{"formula": "Pb5S3Se2", "sg": "#166", "xc": "DFT-PBEsol", "unit cell volume (hexagonal axes) [Å³]": 800.3, "number of atoms in the cell": 30}